Calculated properties

trigonal ordered W₀.₅Mo₀.₅Se₂ in P3̄m1 was studied in HSE06 with spin–orbit coupling, where its intrinsic S at 900 K equals 33 μV K⁻¹.
half-Heusler BiNiHo was studied in r2SCAN with spin–orbit coupling (remark: The undoped crystal's own electrons and holes change the coefficient by 10 μV/K or more up to 10¹⁸ per cm³ at 300 K, up to 10¹⁹ at 600 K and up to 10²⁰ at 900 K, and the second set's often at heavier doping and lower temperature too. Those values, of which some even have their sign reversed, hang on the gap, and on giving electrons and holes the same relaxation time. In the DFT code and without spin-orbit coupling, HSE06 gives these bands a gap of 0.30 eV), where its intrinsic S at 300 K equals 59 μV K⁻¹, its intrinsic S at 600 K equals 3 μV K⁻¹ and its intrinsic S at 900 K equals -17 μV K⁻¹.
orthorhombic SnAg₂Te₃ in Cmc2₁ was studied in r2SCAN with spin–orbit coupling (remark: The undoped crystal's own electrons and holes change the coefficient by 10 μV/K or more up to 10¹⁸ per cm³ at 300 K, up to 10¹⁹ at 600 K and up to 10²⁰ at 900 K, and the second set's often at heavier doping and lower temperature too. Those values, of which some even have their sign reversed, hang on the gap, and on giving electrons and holes the same relaxation time. r2SCAN usually makes a gap too narrow. HSE06 gives these bands a gap of 0.38 eV), where its a-axis Seebeck coefficient αa (undoped, T = 300 K) equals -179 μV K⁻¹, its a-axis Seebeck coefficient αa (undoped, T = 600 K) equals -168 μV K⁻¹, its a-axis Seebeck coefficient αa (undoped, T = 900 K) equals -152 μV K⁻¹, its thermoelectric power of the undoped crystal parallel to the b axis at 300 K equals -120 μV K⁻¹, its thermoelectric power of the undoped crystal parallel to the b axis at 600 K equals -74 μV K⁻¹ and its thermoelectric power of the undoped crystal parallel to the b axis at 900 K equals -17 μV K⁻¹.
orthorhombic Ag₂SrGeS₄ in I222 was studied in HSE06 with spin–orbit coupling, where its intrinsic S at 900 K equals -189 μV K⁻¹.
Within r2SCAN with spin–orbit coupling, Hg2CdTe2Se in Cmc21 (remark: The undoped crystal's own electrons and holes change the coefficient by 10 μV/K or more up to 10¹⁹ per cm³ at 300 K, up to 10²⁰ at 600 K and up to 10²⁰ at 900 K, and the second set's often at heavier doping and lower temperature too. Those values, of which some even have their sign reversed, hang on the gap, and on giving electrons and holes the same relaxation time. r2SCAN can close a real gap. HSE06 gives these bands a gap of 0.25 eV) is found to have an a-axis Seebeck coefficient αa (undoped, T = 300 K) of -73 μV K⁻¹, an a-axis Seebeck coefficient αa (undoped, T = 600 K) of -75 μV K⁻¹, an a-axis Seebeck coefficient αa (undoped, T = 900 K) of -76 μV K⁻¹, a thermoelectric power of the undoped crystal parallel to the b axis at 300 K of -75 μV K⁻¹, a thermoelectric power of the undoped crystal parallel to the b axis at 600 K of -75 μV K⁻¹ and a thermoelectric power of the undoped crystal parallel to the b axis at 900 K of -74 μV K⁻¹.
Within r2SCAN with spin–orbit coupling, tetragonal Bi₂Ca₂Sr₂O in I4/mmm (remark: The undoped crystal's own electrons and holes change the coefficient by 10 μV/K or more up to 10¹⁸ per cm³ at 900 K, and the second set's often at heavier doping and lower temperature too. Those values hang on the gap, and on giving electrons and holes the same relaxation time. r2SCAN usually makes a gap too narrow. HSE06 gives these bands a gap of 0.75 eV) is found to have an a-axis Seebeck coefficient αa (undoped, T = 300 K) of -74 μV K⁻¹, an a-axis Seebeck coefficient αa (undoped, T = 600 K) of -45 μV K⁻¹, an a-axis Seebeck coefficient αa (undoped, T = 900 K) of -33 μV K⁻¹, an intrinsic Seebeck coefficient along the c axis at 300 K of -358 μV K⁻¹, an intrinsic Seebeck coefficient along the c axis at 600 K of -58 μV K⁻¹ and an intrinsic Seebeck coefficient along the c axis at 900 K of 28 μV K⁻¹.
Within HSE06 with spin–orbit coupling, La2PdS3 in C2/c is found to have an intrinsic S at 900 K of -429 μV K⁻¹.
tetragonal CuHfGe in I4/mmm was studied in HSE06 with spin–orbit coupling, where its a-axis Seebeck coefficient αa (undoped, T = 300 K) equals -3 μV K⁻¹, its a-axis Seebeck coefficient αa (undoped, T = 600 K) equals -5 μV K⁻¹, its a-axis Seebeck coefficient αa (undoped, T = 900 K) equals -7 μV K⁻¹, its intrinsic Seebeck coefficient along the c axis at 300 K equals 1 μV K⁻¹, its intrinsic Seebeck coefficient along the c axis at 600 K equals 4 μV K⁻¹ and its intrinsic Seebeck coefficient along the c axis at 900 K equals 9 μV K⁻¹.
tetragonal Cu₂CaO₄ in I4₁/a was studied in r2SCAN with spin–orbit coupling (remark: The undoped crystal's own electrons and holes change the coefficient by 10 μV/K or more up to 10¹⁸ per cm³ at 600 K and up to 10¹⁹ at 900 K, and the second set's often at heavier doping and lower temperature too. Those values, of which some even have their sign reversed, hang on the gap, and on giving electrons and holes the same relaxation time. r2SCAN usually makes a gap too narrow; The holes are so heavy that they may hop rather than move in bands, which the calculation assumes), where its a-axis Seebeck coefficient αa (undoped, T = 600 K) equals -448 μV K⁻¹, its a-axis Seebeck coefficient αa (undoped, T = 900 K) equals -327 μV K⁻¹, its intrinsic Seebeck coefficient along the c axis at 600 K equals -464 μV K⁻¹ and its intrinsic Seebeck coefficient along the c axis at 900 K equals -360 μV K⁻¹.
trigonal Au₃CsSe₂ in P3̄m1 was studied in r2SCAN with spin–orbit coupling, where its a-axis Seebeck coefficient αa (undoped, T = 900 K) equals -180 μV K⁻¹ and its intrinsic Seebeck coefficient along the c axis at 900 K equals -581 μV K⁻¹.
Within r2SCAN with spin–orbit coupling, monoclinic ordered CuAlSe₁.₅S₀.₅ in C2 is found to have an intrinsic S at 900 K of -744 μV K⁻¹.
orthorhombic BaS₃ in P2₁2₁2 was studied in r2SCAN with spin–orbit coupling (remark: The undoped crystal's own electrons and holes change the coefficient by 10 μV/K or more up to 10¹⁸ per cm³ at 900 K, and the second set's often at heavier doping and lower temperature too. Those values hang on the gap, and on giving electrons and holes the same relaxation time. r2SCAN usually makes a gap too narrow. HSE06 gives these bands a gap of 1.98 eV), where its intrinsic S at 900 K equals -566 μV K⁻¹.